At the r2SCAN level, Y2Ni3AgSn4 (P-4m2) shows an EFG tensor eigenvalue V$_{zz}$ for Y of 2.50 ×10²¹ V/m², a η$_Q$(Y) of 0.25, an EFG tensor eigenvalue V$_{zz}$ for Ag of -0.38 ×10²¹ V/m² and a η$_Q$(Ag) of 0.00.
According to r2SCAN, CuRhGe (#189) has a lattice parameter a of 6.584 Å.
At the r²SCAN+rVV10 level, SrAuBi (#194) shows a rigidity modulus of 25.1 GPa, an E of 64.6 GPa, a Poisson's coefficient ν of 0.29, a ρ of 9.33 g/cc, a B of 44.3 GPa and a universal elastic anisotropy (A$_U$) of 0.64.
At the vdW-DF2 level, ZnCdSSe (#8) shows an energy relative to the composition-weighted average of Cd$_2$SSe and Zn$_2$SSe in their Cm forms of 8.860 meV/atom.
According to r2SCAN, IrCuZn$_2$ (#65) has an EFG tensor eigenvalue V$_{zz}$ for Cu of -4.92 ×10²¹ V/m², a η$_Q$(Cu) of 0.60, an absolute value of the nuclear quadrupole coupling constant of copper of 26.2 MHz, a position of the highest-frequency peak in the copper NQR spectrum of 13.8 MHz, an EFG tensor eigenvalue V$_{zz}$ for Zn of 6.77 ×10²¹ V/m² and a η$_Q$(Zn) of 0.81.
At the r2SCAN level, LaRhAl4Si2 (P4/mmm) shows a lattice parameter a of 4.255 Å and a cell parameter along the c axis of 8.014 Å.
At the rMS-RPBEl level, PtHg7 (Fm-3m) shows a D(E) averaged from about 0.2 eV below to about 0.2 eV above E$_F$ of 0.496 states/eV per atom.
According to HSE06 + spin-orbit coupling, free carriers (electrons) in Rb$_2$SiAs$_2$ (#72) has a maximum PF/τ at 300 K of 15 ×10¹⁰ W/(m K² s), a maximum PF/τ at 600 K of 38 ×10¹⁰ W/(m K² s) and a maximum PF/τ at 900 K of 56 ×10¹⁰ W/(m K² s).
At the r2SCAN level, La$_5$Pb$_3$ (#193) shows a rigidity modulus of 24.8 GPa, an E of 63.2 GPa, a Poisson's coefficient ν of 0.27, a ρ of 7.68 g/cc, a B of 45.7 GPa and a universal elastic anisotropy (A$_U$) of 0.08.
At the HSE06 level, CsFe$_2$AuBr$_8$ (#12) shows a theoretical minimum direct band gap of 2.17 eV and a theoretical energy gap including spin-orbit interaction of 2.05 eV.
At the r2SCAN level, TiNbCP (#187) shows a volume-normalised absorption cross-section of a small spherical particle in water over 400–700 nm of 12 μm²/μm³ and a volume-normalised absorption cross-section of a small spherical particle in water over 700–1350 nm of 4.2 μm²/μm³.
According to r2SCAN, MnNiRuSi (#216) has an enthalpy of formation of -0.5 eV atom⁻¹.
At the r²SCAN+U level, MgInVO$_4$ (#91) (remark: without LO-TO splitting) shows a highest optical phonon frequency at Γ of 691 cm-1.
At the r²SCAN+U level, Co$_2$F$_5$ (#2) shows a hole eff. mass (23° from bc-plane normal) of 26 mₑ and a hole effective mass m$_h$* at 17° to the [1−1−1] axis of 38 mₑ.
At the r2SCAN level, HfPSe (#71) shows a rigidity modulus of 79.8 GPa, an E of 195 GPa, a Poisson's coefficient ν of 0.22, a ρ of 8.45 g/cc, a B of 115 GPa and a universal elastic anisotropy (A$_U$) of 0.30.
According to derived from AMSET without the carriers' screening of phonons (r²SCAN's bands fitted to HSE06's, with spin-orbit coupling), and from the phonons' Boltzmann equation (r²SCAN+rVV10), AgZn$_2$InTe$_4$ (#82) (temperature: 600, bands: hse06, carriers: electrons, doping: 19) has a ZT_max (n-type, T = 600 K, κ$_{ph}$ scaled from 300 K) of 0.195.